Crystal & Space group & System & Theory & Remark & Result \\
\hline
Sr$_2$Si$_2$Se$_5$ & P2$_1$/c, monoclinic & Se vacancy defect, 4e site (0.09, 0.08, 0.94) & DD-RSH-CAM & further charges may be stable & transition level above valence band (+2/0) 1.03 eV; transition level below conduction band (+2/0) 2.23 eV; transition level above valence band (0/-2) 2.71 eV; transition level below conduction band (0/-2) 0.55 eV \\
Cu$_2$ZnSnS$_4$ & I$\bar{4}$, tetragonal & Pb on the Zn site, 1 out of 4 & PET-OMat-S (machine-learned potential) & - & substitution energy 1.62 eV \\